DFT results

Compound, Space group, Method, Result
ZrAl2Si, Cmcm, r2SCAN meta-GGA, unscreened Drude ħω_p 3.54 eV; minimum unscreened plasma energy over polarizations 3.09 eV; lowest plasmon energy ħω_pl 16.98 eV; solar absorptance of an opaque sample 38 %; luminous transmittance T_lum for a 10 nm thin film 11 %; width of the hyperbolic region 0.00 eV
Ca₂Ag₄InSn₃, P-4m2, r2SCAN meta-GGA, unscreened Drude ħω_p 4.99 eV; minimum unscreened plasma energy over polarizations 4.16 eV; lowest plasmon energy ħω_pl 11.18 eV; plasmonic figure of merit −ε′/ε″ at 633 nm 0.67; solar absorptance of an opaque sample 36 %; luminous transmittance T_lum for a 10 nm thin film 39 %
Co₂ZrIn, Fm-3m, r2SCAN meta-GGA, unscreened Drude ħω_p 3.73 eV; lowest plasmon energy ħω_pl 14.48 eV; solar absorptance of an opaque sample 50 %; luminous transmittance T_lum for a 10 nm thin film 22 %; average interband ε₂ between 800 and 2500 nm 17
YRhPtZn, F-43m, r2SCAN meta-GGA, unscreened Drude ħω_p 4.76 eV; lowest plasmon energy ħω_pl 13.42 eV; plasmonic figure of merit −ε′/ε″ at 633 nm 0.33; solar absorptance of an opaque sample 37 %; luminous transmittance T_lum for a 10 nm thin film 30 %; average interband ε₂ between 800 and 2500 nm 35
Ca2MgIn2, C2/m, r2SCAN meta-GGA, unscreened Drude ħω_p 3.51 eV; minimum unscreened plasma energy over polarizations 2.89 eV; lowest plasmon energy ħω_pl 10.80 eV; plasmonic figure of merit −ε′/ε″ at 633 nm 0.65; solar absorptance of an opaque sample 38 %; luminous transmittance T_lum for a 10 nm thin film 34 %
Ba₄Rh₂AgZn, P-6m2, r²SCAN+rVV10, unscreened Drude ħω_p 2.24 eV; minimum unscreened plasma energy over polarizations 2.18 eV; lowest plasmon energy ħω_pl 4.74 eV; optical transparency window width ΔE above the plasmon 0.00 eV; solar absorptance of an opaque sample 51 %; luminous transmittance T_lum for a 10 nm thin film 33 %
Ag₂CuSb, P4/mmm, r2SCAN meta-GGA, unscreened Drude ħω_p 7.36 eV; minimum unscreened plasma energy over polarizations 7.16 eV; lowest plasmon energy ħω_pl 13.16 eV; solar absorptance of an opaque sample 32 %; luminous transmittance T_lum for a 10 nm thin film 23 %; width of the hyperbolic region 0.00 eV
Sr₂Pd₂Au, Immm, r2SCAN meta-GGA, unscreened Drude ħω_p 4.14 eV; minimum unscreened plasma energy over polarizations 3.50 eV; lowest plasmon energy ħω_pl 6.95 eV; plasmonic figure of merit −ε′/ε″ at 633 nm 0.25; solar absorptance of an opaque sample 49 %; luminous transmittance T_lum for a 10 nm thin film 43 %
SrMgAu₂Ga, I-4m2, r2SCAN meta-GGA, unscreened Drude ħω_p 5.38 eV; minimum unscreened plasma energy over polarizations 4.53 eV; lowest plasmon energy ħω_pl 10.03 eV; plasmonic figure of merit −ε′/ε″ at 633 nm 1.5; solar absorptance of an opaque sample 28 %; luminous transmittance T_lum for a 10 nm thin film 40 %
PdAg₃Au₂, P6/mmm, r2SCAN meta-GGA, unscreened Drude ħω_p 6.31 eV; minimum unscreened plasma energy over polarizations 5.27 eV; plasmonic figure of merit −ε′/ε″ at 633 nm 0.72; solar absorptance of an opaque sample 30 %; luminous transmittance T_lum for a 10 nm thin film 33 %; width of the hyperbolic region 0.00 eV
half-Heusler MgCuSb, F-43m, r2SCAN meta-GGA, unscreened Drude ħω_p 2.20 eV; lowest plasmon energy ħω_pl 14.98 eV; solar absorptance of an opaque sample 57 %; luminous transmittance T_lum for a 10 nm thin film 24 %; average interband ε₂ between 800 and 2500 nm 1.5
V4Mo2Al3C3, C2/c, r2SCAN meta-GGA, unscreened Drude ħω_p 3.80 eV; minimum unscreened plasma energy over polarizations 2.46 eV; lowest plasmon energy ħω_pl 19.80 eV; solar absorptance of an opaque sample 47 %; luminous transmittance T_lum for a 10 nm thin film 29 %; width of the hyperbolic region 0.00 eV
ScPd₅Al₄, P4/mmm, r2SCAN meta-GGA, unscreened Drude ħω_p 6.54 eV; minimum unscreened plasma energy over polarizations 5.37 eV; lowest plasmon energy ħω_pl 16.93 eV; plasmonic figure of merit −ε′/ε″ at 633 nm 1.2; solar absorptance of an opaque sample 32 %; luminous transmittance T_lum for a 10 nm thin film 55 %
Sc4AsSe2, Cmcm, r2SCAN meta-GGA, unscreened Drude ħω_p 2.13 eV; minimum unscreened plasma energy over polarizations 1.98 eV; lowest plasmon energy ħω_pl 17.41 eV; solar absorptance of an opaque sample 51 %; luminous transmittance T_lum for a 10 nm thin film 42 %; width of the hyperbolic region 0.00 eV
Ti₃VN, Pm-3m, r2SCAN meta-GGA, unscreened Drude ħω_p 3.21 eV; lowest plasmon energy ħω_pl 14.11 eV; solar absorptance of an opaque sample 45 %; luminous transmittance T_lum for a 10 nm thin film 24 %; average interband ε₂ between 800 and 2500 nm 37
ordered Rb₀.₅Na₀.₅In₂, P6/mmm, r2SCAN meta-GGA, unscreened Drude ħω_p 3.22 eV; minimum unscreened plasma energy over polarizations 2.46 eV; lowest plasmon energy ħω_pl 9.83 eV; solar absorptance of an opaque sample 47 %; luminous transmittance T_lum for a 10 nm thin film 15 %; width of the hyperbolic region 0.00 eV